Calculated properties

## CaLaO₆SbSr (Pc)
r²SCAN results
energy above hull (E_hull): 0.0 meV per atom
cohesive energy per atom: 5.66 eV atom⁻¹
mass per unit volume: 5.70 g/cm^3
formation energy per atom including spin-orbit coupling: -2.916 eV atom⁻¹

## C₈H₁₂N₆NiO₆ (P2₁/c)
r2SCAN+rVV10 results
energy above hull (E_hull): 175 meV per atom
cohesive energy per atom: 4.72 eV atom⁻¹
mass per unit volume: 1.80 g/cm^3

## CaCs₂O₄Zn₂ (C2/m)
r²SCAN results
energy above hull (E_hull): 32 meV per atom
cohesive energy per atom: 3.82 eV atom⁻¹
mass per unit volume: 5.27 g/cm^3

## Ba₂CaN₄W (Pbca)
r²SCAN results
energy above hull (E_hull): 0.0 meV per atom
cohesive energy per atom: 5.37 eV atom⁻¹
mass per unit volume: 5.93 g/cm^3
formation energy per atom including spin-orbit coupling: -1.206 eV atom⁻¹

## C₆H₂N₃O₇Tl (P2₁/c)
r2SCAN+rVV10 results
energy above hull (E_hull): 659 meV per atom
cohesive energy per atom: 4.83 eV atom⁻¹
mass per unit volume: 3.28 g/cm^3
formation energy per atom including spin-orbit coupling: -0.212 eV atom⁻¹

## CuF₆NaPb (P312)
r²SCAN results
energy above hull (E_hull): 31 meV per atom
cohesive energy per atom: 3.75 eV atom⁻¹
mass per unit volume: 5.18 g/cm^3
formation energy per atom including spin-orbit coupling: -2.256 eV atom⁻¹

## C6H5FN2O (P21/c)
r2SCAN+rVV10 results
energy above hull (E_hull): 389 meV per atom
cohesive energy per atom: 4.94 eV atom⁻¹
mass per unit volume: 1.60 g/cm^3

## C₆CoCs₂N₆Rb (P2₁/c)
r²SCAN results
energy above hull (E_hull): 26 meV per atom
cohesive energy per atom: 5.33 eV atom⁻¹
mass per unit volume: 2.63 g/cm^3

## Br₄FeH (Cc)
r2SCAN+U+rVV10 results
energy above hull (E_hull): 76 meV per atom
mass per unit volume: 3.62 g/cm^3

## CaMg₃₀O₃₂Sn (P4/mmm)
r²SCAN results
energy above hull (E_hull): 83 meV per atom
cohesive energy per atom: 5.16 eV atom⁻¹
mass per unit volume: 3.73 g/cm^3
formation energy per atom including spin-orbit coupling: -2.853 eV atom⁻¹